First-principles data

K4CeAc3O8 (space group R-3m, No. 166) / r2SCAN+U / formation energy -2.9 eV/atom
CoInNi4 (space group Pm) / PET-OMat-S (machine-learned potential) / formation energy 0.1 eV/atom
C7H5CuN6S (space group P21/c) / r2SCAN+rVV10 / formation energy 0.1 eV/atom
BaIn3AlTe7 (space group Pc) / r2SCAN+rVV10 / formation energy -0.7 eV/atom
InCuSnS3 (space group Ama2, No. 40) / r2SCAN / formation energy -0.5 eV/atom
Rh2LiSi2 (space group P4/mbm, No. 127) / LDA / formation energy -0.8 eV/atom
HgSbAs (space group R3m, No. 160) / OFR2 (remark: doubtful: it includes the strain energy of another functional's geometry) / formation energy 0.1 eV/atom
TiNi3AlGa (space group Pmm2, No. 25) / PBEsol / formation energy -0.5 eV/atom